Calculated properties

Formula & Space group & Case & Method & Remark & Result \\
\hline
Li2GeO3 & Cmc21 & interstitial H & DD-RSH-CAM & - & (-/+) transition level above the valence band 6.22 eV; (-/+) transition level below the conduction band 1.88 eV \\
Ga(IO3)3 & P6_3 & missing oxygen atom, Wyckoff position 6c at (0.05, 0.22, 0.89) & DD-RSH-CAM & - & (0/2+) transition level above the valence band 2.44 eV; (0/2+) transition level below the conduction band 3.85 eV \\
CsCuS4 & P212121 & Br on S's site, site 4a at 0.18 0.9 0.1 & DD-RSH-CAM & - & (0/+) donor level above the valence band 0.99 eV; (0/+) donor level below the conduction band 2.66 eV; (-/0) acceptor level above the valence band 1.69 eV; (-/0) acceptor level below the conduction band 1.97 eV \\
Ag2MgSnS4 & I-4 & missing tin atom & r2SCAN with HSE06 band edges & - & (2-/-) double acceptor level above the valence band 1.52 eV; (2-/-) double acceptor level below the conduction band 0.41 eV \\
pseudowollastonite (CaSiO3) & C2/c & Cl on O's site, site 8f at 0.15 0.15 0.19 & HSE06 & - & (-/+) transition level above the valence band 4.75 eV; (-/+) transition level below the conduction band 1.79 eV \\
Ba2CaUO6 & C2/m & substitutional vanadium on the uranium site & HSE06 & - & (+/2+) double donor level above the valence band 0.81 eV; (+/2+) double donor level below the conduction band 3.30 eV; (-/+) transition level above the valence band 1.58 eV; (-/+) transition level below the conduction band 2.53 eV \\
ZnSnSb2 & I-42d & interstitial Sb & r2SCAN+rVV10 with HSE06 band edges & further charges may be stable & (-/0) acceptor level above the valence band 0.46 eV; (-/0) acceptor level below the conduction band 0.12 eV \\
MgZnO2 & P3m1 & Mg vacancy & HSE06 & - & (-/2+) transition level above the valence band 0.63 eV; (-/2+) transition level below the conduction band 2.91 eV; (2-/-) double acceptor level above the valence band 1.66 eV; (2-/-) double acceptor level below the conduction band 1.88 eV \\
Ba(AsF6)2 & P1 & Si on As's site, site 1a at 0.9 0.67 0.74 & r2SCAN+rVV10 with HSE06 band edges & further charges may be stable & (-/0) acceptor level above the valence band 4.38 eV; (-/0) acceptor level below the conduction band 3.67 eV \\
Zn2WO4 & C2/c & O vacancy & HSE06 & - & (2-/-) double acceptor level above the valence band 1.40 eV; (2-/-) double acceptor level below the conduction band 0.47 eV \\
AgCuCdSiS4 & I-4 & substitutional holmium on the cadmium site & r2SCAN with HSE06 band edges & 4f levels left out & (0/+) donor level above the valence band 2.08 eV; (0/+) donor level below the conduction band 0.03 eV \\
Cd2BeO3 & Cmc21 & interstitial Cd & HSE06 & further charges may be stable & (+/2+) double donor level above the valence band 2.03 eV; (+/2+) double donor level below the conduction band 0.12 eV; (0/+) donor level above the valence band 2.12 eV; (0/+) donor level below the conduction band 0.03 eV \\